Computed values

Cu₃Al (I4/mmm); MACE-MPA-0 (machine-learned potential); unit-cell volume 99.64 Å³; number of formula units Z 2; volume per atom 12.46 Å³
MgCdO2 (I41/amd); r²SCAN; unit-cell volume 181.8 Å³; number of atoms in the cell 16
2H-tungsten ditelluride (P6₃/mmc); r²SCAN+rVV10; unit-cell volume (6 atoms) 155.0 Å³; volume per atom 25.84 Å³
Ag₉In₂Sn (P2/m); MACE-MPA-0 (machine-learned potential); unit-cell volume 230.1 Å³; number of formula units Z 1
BiSc₂Se₅ (C2/m); r²SCAN+rVV10; unit-cell volume 838.7 Å³; number of atoms in the cell 32
Mg₂PtAg (Cmmm); HSE06; unit-cell volume 133.8 Å³; number of formula units Z 2; volume per atom 16.72 Å³
CdZn₂Te₃ (Imm2); HSE06; unit-cell volume 371.8 Å³; number of formula units Z 2; volume per atom 30.98 Å³
Pd₄Ag₃ (C2/m); r²SCAN; unit-cell volume 222.0 Å³; number of formula units Z 2